Calculated properties

## CsNp(PO4)2 [#147]
DFT-r2SCAN results
net magnetization: 0.2 μB/atom

## MgFeSn4 [#140]
DFT-r2SCAN results
net magnetization: 0.0 μB/atom

## FrGdMo2O8 [#164]
r2SCAN+U results
net magnetization: 0.6 μB/atom

## Gd5Si3 [#193]
DFT-PBEsol results
net magnetization: 4.7 μB/atom